1. monoclinic Zn2Ag2SiO5 (C2, no. 5): r2SCAN ΔEf -1.56 eV/atom
2. tetragonal GaBaSiF (P4/nmm, no. 129): SCAN+rVV10 ΔEf -1.76 eV/atom
3. rhombohedral AlLuO3 (R3m, no. 160): r2SCAN ΔEf -3.47 eV/atom
4. monoclinic NpCd2MgO6 (P21/c, no. 14): r2SCAN ΔEf -2.34 eV/atom
5. orthorhombic La2GeSe (Pmmn, no. 59): r2SCAN+rVV10 ΔEf -1.68 eV/atom
6. orthorhombic AgK2Cl (Cmcm, no. 63): r2SCAN ΔEf -1.05 eV/atom
7. rhombohedral InYBa3S6 (R-3c, no. 167): r2SCAN+rVV10 ΔEf -2.14 eV/atom
8. monoclinic BaN2 (C2/c, no. 15): GAM ΔEf -0.38 eV/atom [expt.: formation enthalpy = -41 kcal/mol (298 K)]
9. AgCu2Br4 (I-4): OFR2 ΔEf -0.50 eV/atom
10. tetragonal Bi2SmLi (P4/nmm, no. 129): r2SCAN ΔEf -0.79 eV/atom
11. hexagonal CoHf6Se2 (P-62m, no. 189): OFR2 (remark: doubtful: it includes the strain energy of another functional's geometry) ΔEf -0.66 eV/atom
12. tetragonal Np2SbO2 (I4/mmm, no. 139): r2SCAN+rVV10 ΔEf -2.65 eV/atom
13. YNi7O12 (Im-3): r2SCAN+U ΔEf -1.30 eV/atom
14. orthorhombic AlTa4C2 (Cmcm, no. 63): r2SCAN ΔEf -0.53 eV/atom
15. InAl2N3 (Cc): r2SCAN ΔEf -1.08 eV/atom
16. monoclinic Cs6Br3ClF2 (C2/m, no. 12): r2SCAN+rVV10 ΔEf -2.33 eV/atom